With r2SCAN+rVV10, we obtain for RbTbZnTe3 [No. 63] a bulk over shear modulus of 1.78, a longitudinal sound speed of 2.69 km/s, a transverse sound speed of 1.53 km/s, a mean sound speed of 1.70 km/s, a Debye temperature of 156 K and a minimum lattice thermal conductivity of 0.31 W/(m K). Calculations on Hf2Zr4Ti [No. 12] with r2SCAN (remark: metallic, and in good metals electrons carry most of the heat) yield a bulk over shear modulus of 2.62, a longitudinal sound speed of 4.09 km/s, a transverse sound speed of 2.06 km/s, a mean sound speed of 2.31 km/s, a Debye temperature of 244 K and a minimum lattice thermal conductivity of 0.58 W/(m K).